Simulation summary

Crystal, Symmetry, Theory, Result
Rb2CrO3, C2/c, r²SCAN+U, conduction-band effective mass at 3° from the normal to the (001) plane 3.8 m_e; electron mass parallel to the b-axis 20 m_e; electron mass 3° off the a-axis 34 m_e
sodium neodymium yttrium sulfide Na3Nd2YS6, C2/m, r²SCAN, electron mass parallel to the b-axis 0.51 m_e; electron effective mass along the a axis 0.51 m_e; electron effective mass perpendicular to the ab plane 0.70 m_e
AgP15, P-1, r²SCAN+rVV10, electron mass 18° off the [1−10] direction 0.61 m_e; electron mass 17° off the [11−1] direction 0.90 m_e; electron mass 24° off the [111] direction 1.7 m_e
Mn5 O24 P6 V1, P1, r²SCAN+U, electron mass 3° off the [110] direction 0.82 m_e; electron mass 3° off the [1−10] direction 0.86 m_e; conduction-band effective mass at 2° from the normal to the (001) plane 46 m_e